Calculated properties

compound & symmetry & method & unit-cell volume [Å³] & number of atoms in the cell \\
\hline
monoclinic Nb3VAs4Te4 & C2, monoclinic & r²SCAN & 510.4 & 24 \\